Simulation summary

[r2SCAN meta-GGA] LaAmO4 (R-3m): DOS at EF with SOC = 0.37 per eV per atom